formula; symmetry; method; result
Sr3Pd8Bi; R3m; DFT (r2SCAN); "states at the Fermi level per eV per atom of its element (Sr 4d) 0.24; states at the Fermi level per eV per atom of its element (Pd 4d) 0.57; states at the Fermi level per eV per atom of its element (Bi 6s) 0.028; states at the Fermi level per eV per atom of its element (Bi 6p) 1.12"
tetragonal Ti2FeNiIr2Al2; P-4m2; DFT (r2SCAN); "states at the Fermi level per eV per atom of its element (Ti 3d) 0.40; states at the Fermi level per eV per atom of its element (Fe 3d) 0.58; states at the Fermi level per eV per atom of its element (Ni 3d) 0.71; states at the Fermi level per eV per atom of its element (Ir 5d) 0.28; states at the Fermi level per eV per atom of its element (Al 3p) 0.19"
monoclinic Sr8RhPdAu2; P2/m; DFT (r2SCAN); "states at the Fermi level per eV per atom of its element (Sr 4d) 0.54; states at the Fermi level per eV per atom of its element (Rh 4d) 0.15; states at the Fermi level per eV per atom of its element (Pd 4d) 0.044; states at the Fermi level per eV per atom of its element (Au 5d) 0.022"
Ta5CrRu4; P4/mmm; DFT (r2SCAN); "states at the Fermi level per eV per atom of its element (Ta 5d) 0.39; states at the Fermi level per eV per atom of its element (Cr 3d) 0.26; states at the Fermi level per eV per atom of its element (Ru 4d) 0.38"
orthorhombic Mg6PdAu5; Immm; DFT (r2SCAN); "states at the Fermi level per eV per atom of its element (Pd 4d) 0.15; states at the Fermi level per eV per atom of its element (Au 5d) 0.047"
monoclinic Sc5Ge2; C2/c; DFT (r2SCAN); "states at the Fermi level per eV per atom of its element (Sc 3d) 0.71; states at the Fermi level per eV per atom of its element (Ge 4s) 0.005; states at the Fermi level per eV per atom of its element (Ge 4p) 0.081"
tetragonal PrIr2Ge2; P4/nmm; DFT (r2SCAN); "states at the Fermi level per eV per atom of its element (Pr 5d) 0.67; states at the Fermi level per eV per atom of its element (Ir 5d) 0.46; states at the Fermi level per eV per atom of its element (Ge 4s) 0.044; states at the Fermi level per eV per atom of its element (Ge 4p) 0.34"
orthorhombic TiAgAl; Imma; DFT (r2SCAN); "states at the Fermi level per eV per atom of its element (Ti 3d) 0.94; states at the Fermi level per eV per atom of its element (Ag 4d) 0.065; states at the Fermi level per eV per atom of its element (Al 3p) 0.23"
V2Mo2C3; C2/m; DFT (r2SCAN); "states at the Fermi level per eV per atom of its element (V 3d) 0.89; states at the Fermi level per eV per atom of its element (Mo 4d) 0.69; states at the Fermi level per eV per atom of its element (C 2p) 0.073"
ScTiGa; P4/nmm; DFT (r2SCAN); "states at the Fermi level per eV per atom of its element (Sc 3d) 0.64; states at the Fermi level per eV per atom of its element (Ti 3d) 0.77; states at the Fermi level per eV per atom of its element (Ga 4s) 0.012; states at the Fermi level per eV per atom of its element (Ga 4p) 0.27"
monoclinic Sr8NiAu2; C2/m; DFT (r2SCAN); "states at the Fermi level per eV per atom of its element (Sr 4d) 0.63; states at the Fermi level per eV per atom of its element (Ni 3d) 0.17; states at the Fermi level per eV per atom of its element (Au 5d) 0.030"
tetragonal Nd2BiN; P4/nmm; r²SCAN+rVV10; "states at the Fermi level per eV per atom of its element (Nd 5d) 0.090; states at the Fermi level per eV per atom of its element (Bi 6s) 0.001; states at the Fermi level per eV per atom of its element (Bi 6p) 0.20; states at the Fermi level per eV per atom of its element (N 2p) 0.078"
tetragonal Ca2MgSnN; P4/mmm; DFT (r2SCAN); "states at the Fermi level per eV per atom of its element (Ca 3d) 0.21; states at the Fermi level per eV per atom of its element (Sn 5s) 0.010; states at the Fermi level per eV per atom of its element (Sn 5p) 0.91; states at the Fermi level per eV per atom of its element (N 2p) 0.29"
γ-CuTi-type ZrAg; -; DFT (r2SCAN); "states at the Fermi level per eV per atom of its element (Zr 4d) 0.71; states at the Fermi level per eV per atom of its element (Ag 4d) 0.032"
orthorhombic Sc5CoAu2; Pbam; DFT (r2SCAN); "states at the Fermi level per eV per atom of its element (Sc 3d) 0.68; states at the Fermi level per eV per atom of its element (Co 3d) 0.17; states at the Fermi level per eV per atom of its element (Au 5d) 0.047"
Ta2NbPt3; Pmma; DFT (r2SCAN); "states at the Fermi level per eV per atom of its element (Ta 5d) 0.49; states at the Fermi level per eV per atom of its element (Nb 4d) 0.75; states at the Fermi level per eV per atom of its element (Pt 5d) 0.27"
rhombohedral Mg2Cu9In; R-3m; DFT (r2SCAN); "states at the Fermi level per eV per atom of its element (Cu 3d) 0.11; states at the Fermi level per eV per atom of its element (In 5s) 0.13; states at the Fermi level per eV per atom of its element (In 5p) 0.70"
orthorhombic LaBi3; Cmcm; r²SCAN+rVV10; "states at the Fermi level per eV per atom of its element (La 5d) 0.57; states at the Fermi level per eV per atom of its element (La 4f) 0.095; states at the Fermi level per eV per atom of its element (Bi 6s) 0.044; states at the Fermi level per eV per atom of its element (Bi 6p) 0.43"
LaCo6Ge4; P-6m2; DFT (r2SCAN); "states at the Fermi level per eV per atom of its element (La 5d) 0.27; states at the Fermi level per eV per atom of its element (La 4f) 0.052; states at the Fermi level per eV per atom of its element (Co 3d) 0.64; states at the Fermi level per eV per atom of its element (Ge 4s) 0.022; states at the Fermi level per eV per atom of its element (Ge 4p) 0.15"
MoCrNi14; P4/mmm; DFT (r2SCAN); "states at the Fermi level per eV per atom of its element (Mo 4d) 0.75; states at the Fermi level per eV per atom of its element (Cr 3d) 1.06; states at the Fermi level per eV per atom of its element (Ni 3d) 1.15"
cubic PtCuZnGa; F-43m; DFT (r2SCAN); "states at the Fermi level per eV per atom of its element (Pt 5d) 0.23; states at the Fermi level per eV per atom of its element (Cu 3d) 0.085; states at the Fermi level per eV per atom of its element (Zn 3d) 0.010; states at the Fermi level per eV per atom of its element (Ga 4s) 0.077; states at the Fermi level per eV per atom of its element (Ga 4p) 0.38"
Y2Cu2Se; R-3m; DFT (r2SCAN); "states at the Fermi level per eV per atom of its element (Y 4d) 0.86; states at the Fermi level per eV per atom of its element (Cu 3d) 0.10; states at the Fermi level per eV per atom of its element (Se 4p) 0.078"
BaPt2Al9; I41/amd; DFT (r2SCAN); "states at the Fermi level per eV per atom of its element (Ba 5d) 0.41; states at the Fermi level per eV per atom of its element (Pt 5d) 0.16; states at the Fermi level per eV per atom of its element (Al 3p) 0.24"
orthorhombic LiY6Al5; Cmmm; DFT (r2SCAN); "states at the Fermi level per eV per atom of its element (Y 4d) 0.60; states at the Fermi level per eV per atom of its element (Al 3p) 0.17"